r2SCAN meta-GGA run on Ge2 N2 O1 (Cmc2_1, No. 36), ε_biax = -0.8% in the (001) plane finished: longest Ge–neighbour distance in the first coordination sphere = 1.829 Å, perpendicular strain ε⊥ along the (001) normal = 0.148 %
r2SCAN meta-GGA run on ordered Zr0.5Ti0.5Ge0.5Si1.5 (C2, No. 5), under uniaxial strain of +2.4% in the [001] direction finished: longest Ge–neighbour distance in the first coordination sphere = 3.421 Å, mean lateral strain ε_lat = -0.482 %